Simulation summary

According to r2SCAN+rVV10, KCuZrTeS2 (Cmcm) has an absorption of a small sphere in water (400 to 700 nm) of 13 μm²/μm³ and an absorption of a small sphere in water (700 to 1350 nm) of 1.1 μm²/μm³.

According to r2SCAN+DMFT at 600 K with a fixed double counting, VPd5Se (P4/mmm) (double counting: fixed, bands: r2scan, kelvin: 600) has a magnetic ions' share of the states at the poorer edge of the gap by DMFT, taken as 0 if there is no gap or a wide band sets it of 0.00 %.

At the r2SCAN+rVV10 level, the (110) face of mercury cadmium selenide (Hg3CdSe4) (Pmn21) (outermost layer CdSe, subsurface HgSe) shows a surface energy of 0.3 J/m2.

At the DFT (r2SCAN) level, Gd2(CN2)NI (Cmmm) shows a shear modulus of 41.6 GPa, a Young's modulus of 107 GPa, a Poisson ratio of 0.29, a density of 6.71 g/cm³, a hydrostatic bulk modulus of 84.0 GPa and a universal anisotropy index of 0.41.

At the DFT (r2SCAN) level, Rb3Pr2PmO6 (C2/m) shows a nearest neighbours (Pm–O) of 2.41 Å, a nearest neighbours (Pr–O) of 2.44 Å and a nearest neighbours (Rb–O) of 2.95 Å.

At the hybrid DFT (HSE06) level, scandium zirconium nitride (ScZr3N) (Pm-3m) shows a theoretical band gap of 0.0 eV.

At the r2SCAN+rVV10 level, ScSI (Pmmn) shows a mean Bader basin volume (Sc) of 10.4 Å³, a mean Bader basin volume (S) of 29.3 Å³ and a mean Bader basin volume (I) of 48.7 Å³.

According to M05-2X, Sr4Cu4AsPBi2 (P-6m2) has a theoretical band gap of 2.5 eV.

According to DFT (r2SCAN), copper iron gold oxide (CuFeAu2O6) (C2/c) has a mean spins with what they induce (Cu) of 1.63 μB and a mean spins with what they induce (Fe) of 4.73 μB.

According to r2SCAN with HSE06 band edges, a tin-site vacancy in cubic magnesium stannide (under the most favorable growth conditions for the defect) (remark: further charges may be stable) has a formation energy with Fermi level at valence band top (charge +2) of 2.07 eV, a formation energy with Fermi level at valence band top (charge +1) of 2.24 eV and a formation energy with Fermi level at valence band top (charge 0) of 2.44 eV.

At the CAM-B3LYP level, CsKSb2SSe3 (P1) (-0.75% biaxial strain parallel to (001)) shows a theoretical band gap of 4.8 eV.

At the DFT (r2SCAN) level, the (10-1) face of BaCrTeO6 (C2) shows a surface energy of 0.6 J/m2.

At the DFT (r2SCAN) level, intermetallic SrAu6Al (P4/mmm) shows a plasma frequency of 5.36 eV, a rms Fermi velocity of 7.56 ×10⁵ m/s, a resistivity times mean free path of 14.1 ×10⁻¹⁶ Ω m², a lowest plasma frequency of 5.18 eV, a highest plasma frequency of 5.71 eV and a resistivity times mean free path along best axis of 11.7 ×10⁻¹⁶ Ω m².

According to DFT (r2SCAN), a neutral copper-site vacancy in strontium copper arsenide (SrCuAs) (I41md) (calculated in a cell of 54 atoms) has a theoretical widest gap near the Fermi level of 0.232 eV and a theoretical gap between filled and empty levels of 0.000 eV.

At the DFT (r2SCAN) level, PdSiP (C2/m) shows an interband ε2 (3 eV) of 11 and an interband ε2 (5 eV) of 12.

According to hybrid DFT (HSE06), intermetallic MgMoFe4 (F-43m) has a theoretical band gap of 0.0 eV.

According to DFT (PBEsol), ScGa2N3 (Immm) has a volume of 10 Å³/atom.

According to hybrid DFT (HSE06), V2OF5 (P1) has a theoretical least direct gap of 3.09 eV, a density of 3.30 g/cm³ and an energy above competing phases of 3 meV/atom.

At the DFT (r2SCAN) level, vanadium chromium silicide (V6CrSi) (Pm-3) (remark: metallic, and in good metals electrons carry most of the heat) shows a bulk over shear modulus of 1.81, a longitudinal sound speed of 7.22 km/s, a transverse sound speed of 4.08 km/s, a mean sound speed of 4.53 km/s, a Debye temperature of 576 K and a minimum lattice thermal conductivity of 1.6 W/(m K).

According to r2SCAN+rVV10, rubidium erbium indium bromide (Rb2ErInBr6) (P21/c) (remark: 4f levels left out) has an energy above hull of 19 meV/atom and a density of 4.30 g/cm³.

According to DFT (r2SCAN), strontium chromium tantalum oxide (Sr3CrTa2O9) (P-3m1) has a Curie temperature of 419 K, a mean field temperature of 511 K, a Curie Weiss temperature of 511 K and a magnon bandwidth of 191 meV.

According to r2SCAN+SOC, intermetallic Ti5FeRh6 (Immm) has a spin magnetisation of 0.12 T.

According to DFT (r2SCAN), potassium lithium oxide (KLiO2) (P21/m) has a net moment of 0.0 μB/atom.

According to HSE06+D3, Sc2S2Se (R-3m) has a theoretical band gap of 2.8 eV.

At the DFT (r2SCAN) level, ruthenium zirconium silicide (Ru2ZrSi) (Fm-3m) shows a rms displacement along one axis at 298 K (Ru) of 0.055 Å, a rms displacement along one axis at 298 K (Zr) of 0.054 Å and a rms displacement along one axis at 298 K (Si) of 0.073 Å.

According to DFT (r2SCAN), intermetallic La2Ni6Al (P-3m1) has a colour CIELAB (L*) of 80, a colour CIELAB (a*) of -1, a colour CIELAB (b*) of 7 and a colour CIELAB (C*) of 7.

According to hybrid DFT (HSE06), calcium cobalt arsenide (CaCo4As12) (Im-3) has a theoretical gap of one spin of 0.68 eV.

At the hybrid DFT (HSE06) level, Hf3Ni4Sb2As2 (I-42m) shows a theoretical least direct gap of 1.31 eV, a theoretical band gap with spin-orbit coupling of 0.64 eV and a theoretical least direct gap with spin-orbit coupling of 1.24 eV.

At the DFT (r2SCAN) level, gamma-triphosphorus pentanitride shows an energy above hull of 88 meV/atom, a cohesive energy of 4.60 eV/atom and a density of 3.61 g/cm³. When it is measured, the density is 3.65 g/cm³ (γ).

According to r2SCAN+SOC, intermetallic ZrTi2In4 (I4/mmm) has a spin magnetisation of 0.12 T.

At the r2SCAN+rVV10 level, rubidium manganese sulfide (Rb2MnS2) (Ibam) shows an electrons per atom (filled shells, Rb 4p) of 6.0, a band centre from the valence band top (filled shells, Rb 4p) of -11.05 eV, an electrons per atom (filled shells, Mn 3d) of 5.4, a band centre from the valence band top (filled shells, Mn 3d) of -2.11 eV, an electrons per atom (filled shells, S 3p) of 5.2 and a band centre from the valence band top (filled shells, S 3p) of -2.00 eV.

According to r2SCAN+rVV10, Hg2Ge2As3P (C2) (T = 300 K) has a frequency below which heat is carried (50%) of 33 cm-1 and a frequency below which heat is carried (90%) of 108 cm-1.